Simulation summary

molybdenum boride (MoB₃) (space group R-3m) was studied in r²SCAN, where its first moment of the normalized molybdenum partial phonon density of states equals 239 cm^-1 and its first moment of the normalized boron partial phonon density of states equals 658 cm^-1.

Within r2SCAN + SOC, holes in Sr3YRhO6 (space group R-3c) (remark: The holes are so heavy that they may hop rather than move in bands, which the calculation assumes) is found to have a peak thermoelectric power factor per relaxation time at 300 K of 9.6 ×10¹⁰ W/(m K² s), a peak thermoelectric power factor per relaxation time at 600 K of 9.9 ×10¹⁰ W/(m K² s) and a peak thermoelectric power factor per relaxation time at 900 K of 9.4 ×10¹⁰ W/(m K² s).